First-principles data

ZrNbAl intermetallic [P63/mmc] | DFT (PBEsol) | cell volume (6 atoms) 109.7 Å³ | volume per atom 18.29 Å³
Cu2RhO2(SeO4) [C2/c] | r2SCAN+U | volume of the unit cell 444.4 Å³ | number of formula units Z 4
ZrGaSi (zirconium gallium silicide) [Cmcm] | DFT (r2SCAN) | volume of the conventional unit cell (12 atoms) 209.3 Å³ | volume per atom 17.44 Å³
Ta6C5 [C2/m] | DFT (LDA) | cell volume 256.8 Å³ | number of atoms in the cell 22
Au2SrSnO4 [P-3m1] | WC | unit cell volume 138.3 Å³ | number of atoms in the cell 8
Ba2SrWO6 (barium strontium tungsten oxide) [C2/m] | DFT (r2SCAN) | conventional cell volume (Z = 2) 317.0 Å³
SrAu2GaSn intermetallic [I-4m2] | DFT (LDA) | cell volume 221.8 Å³ | number of atoms in the cell 10
cubic HfO2 [Fm-3m] | LAK | unit-cell volume 130.4 Å³ | number of atoms in the cell 12 | volume per atom 10.87 Å³
pyrite-type SnO2 [Pa-3] | HISS | volume of the conventional unit cell 128.8 Å³ | number of atoms in the cell 12 | volume per atom 10.73 Å³
MoRu5 intermetallic [P-62m] | hybrid DFT (HSE06) | unit cell volume (6 atoms) 81.24 Å³
In2B3N5 [R3m] | PET-OMAD-S (machine-learned potential) | unit cell volume (hexagonal axes) 280.6 Å³ | number of atoms in the cell 30 | volume per atom 9.355 Å³
Ti2CuAuSi2 [Pmn21] | DFT (r2SCAN) | cell volume V (12 atoms) 176.4 Å³ | volume per atom 14.70 Å³